First-principles data

rhombohedral LaFe3B4O12 in No. 155, (11-23) facet, terminated by O over 2 O and LaO, from the bulk band edges by r2SCAN+U -> surface ionisation energy 6.7 eV